Calculations on Cs2K2Na4TeSe3 (Pm) with r²SCAN yield a volume of the unit cell (12 atoms) of 397.8 Å³ and a volume per atom of 33.15 Å³.
Calculations on Li47N11Te7 (Cm) with r²SCAN yield a volume of the unit cell of 1664 Å³ and a number of formula units Z of 2.